intermetallic LaMg₃Ru in P2₁/m by r²SCAN -> volume of the conventional unit cell 232.5 Å³, number of atoms in the cell 10, volume per atom 23.25 Å³
P-Ti₃AlC by GGA-PBEsol -> conventional cell volume 71.02 Å³, number of formula units Z 1
intermetallic Al₃In in I4/mmm by LDA -> volume of the conventional unit cell 144.1 Å³, number of atoms in the cell 8
GeScSbTe₄ in R3m by rev-vdW-DF2 -> conventional cell volume (hexagonal axes, Z = 3) 629.3 Å³
Ga₄BAs₂Sb₃ in R3m by PET-MAD-S 1.6 (machine-learned potential) -> unit-cell volume (hexagonal axes) 725.8 Å³, number of formula units Z 3, volume per atom 24.19 Å³
WSi₂O₇ in P42₁2 by r²SCAN -> unit cell volume (Z = 4) 601.6 Å³
intermetallic Pt₅Cu in P-62m by SevenNet-l3i5 (machine-learned potential) -> unit cell volume (6 atoms) 91.27 Å³, volume per atom 15.21 Å³
cesium indium antimonide CsInSb₂ in C2/m by r2SCAN+rVV10 -> unit cell volume (16 atoms) 617.4 Å³, volume per atom 38.59 Å³
Na₄O(O₂) in P2/m by r²SCAN -> unit cell volume (7 atoms) 102.0 Å³
intermetallic Zr₆CoSn₂ in P-62m by r²SCAN -> unit cell volume (Z = 1) 192.7 Å³, volume per atom 21.41 Å³
copper zinc gallium telluride Cu₂ZnGa₂Te₅ in C2 by r²SCAN -> unit cell volume 552.0 Å³, number of formula units Z 2
hexagonal niobium diboride by HSEsol -> cell volume 26.97 Å³, number of formula units Z 1
Zn₃S₂Se in P-4m2 by Stillinger-Weber (force field) -> volume of the unit cell (Z = 2) 249.8 Å³
CaSeS in Cmcm by r2SCAN+D3(BJ) -> cell volume V (12 atoms) 294.1 Å³
YInGa₂Al₂P₆ in Cm by LDA -> unit-cell volume 530.6 Å³, number of atoms in the cell 24
germanium disulphide (GeS₂) in Ibam by HSE06+D3 -> conventional cell volume 296.5 Å³, number of formula units Z 4
intermetallic ZnInGa₃ in Cm by PET-OMAD-S (machine-learned potential) -> unit cell volume (Z = 2) 191.9 Å³
intermetallic Hf₃Mo in Immm by GGA-PBEsol -> cell volume V (Z = 2) 157.8 Å³
CdSb₂S₄ in C2/m by vdW-DF-C09 -> unit cell volume (Z = 4) 655.4 Å³
barium magnesium bismuth arsenide BaMgBiAs in I4/mmm by r2SCAN+rVV10 -> conventional cell volume (16 atoms) 482.1 Å³, volume per atom 30.13 Å³
Nb5VAl2 in I4/mmm by r2SCAN+rVV10 -> conventional cell volume (Z = 2) 268.0 Å³
RbLi₂OCl in P4/mmm by LDA -> unit cell volume (5 atoms) 91.80 Å³
AgCu2AsSe4 in I-42m by MACE-MPA-0 (machine-learned potential) -> cell volume 376.8 Å³, number of formula units Z 2, volume per atom 23.55 Å³
cesium plutonium tin sulfide Cs₃Pu₃SnS₈ in R-3m by r2SCAN+rVV10 -> unit-cell volume (hexagonal axes) 1395 Å³, number of atoms in the cell 45, volume per atom 31.01 Å³
intermetallic CaScPb₆ in P4/mmm by GGA-PBEsol -> unit cell volume 220.9 Å³, number of atoms in the cell 8
PdAg4Zn4 in I4/mmm by HISS -> volume of the unit cell (Z = 2) 284.9 Å³
Heusler Co₂MnSn by r²SCAN -> unit cell volume 210.9 Å³, number of formula units Z 4, volume per atom 13.18 Å³
Ba2Sr2CaO5 in Cm by LDA -> conventional cell volume 347.0 Å³, number of formula units Z 2
intermetallic RhPd₆Pt₂ in Immm by PET-OMat-S (machine-learned potential) -> volume of the conventional unit cell 273.8 Å³, number of atoms in the cell 18
Ti2W3 in R-3m by r²SCAN -> unit cell volume (hexagonal axes) 239.1 Å³, number of atoms in the cell 15, volume per atom 15.94 Å³
manganese tantalum boride MnTa₃B₄ in Pmm2 by r²SCAN -> unit cell volume 85.71 Å³, number of atoms in the cell 8
KSmCu2As2 in P63/mmc by r²SCAN -> cell volume V (Z = 2) 267.4 Å³